First-principles data

According to HSE06 hybrid DFT, In2Te (space group P-3m1, #164) has a calculated band gap of 0.00 eV. According to rev-vdW-DF2+SOC, Ca2MnI6 (space group P-31m) (at 2 GPa) has a net magnetic moment of 0.56 μB/atom. At the r2SCAN meta-GGA level, Au4La3Si4 (space group Immm, #71) shows a mean Bader charge (La) of 1.62 e, a mean Bader charge (Au) of -1.15 e and a mean Bader charge (Si) of -0.06 e. According to GW (G0W0 from r2SCAN), Al4GeO8 (space group C2/m) has a calculated least direct gap of 7.34 eV, a quasiparticle weight at valence top of 0.80, a quasiparticle weight at conduction bottom of 0.86, a calculated band gap with spin-orbit coupling of 7.28 eV and a calculated least direct gap with spin-orbit coupling of 7.34 eV. According to r2SCAN meta-GGA, Fe2DySi2 (space group I4/mmm, #139) has a plasma frequency of 3.97 eV, a rms Fermi velocity of 5.95 ×10⁵ m/s, a resistivity times mean free path of 21.7 ×10⁻¹⁶ Ω m², a lowest plasma frequency of 3.43 eV, a highest plasma frequency of 4.86 eV and a resistivity times mean free path along best axis of 16.2 ×10⁻¹⁶ Ω m². According to r2SCAN meta-GGA, Pt5Nb4Mg (space group P4/mmm, #123) has a bulk modulus of 217 GPa. According to r2SCAN meta-GGA, NbZr2Se (space group P4/nmm, #129) has a volume of 21.4 Å³/atom. At the HSE06 hybrid DFT level, the BiNiLa(100) surface (space group F-43m, #216) (Ni termination above LaBi, from the bulk band edges) shows a surface electron affinity of 3.30 eV.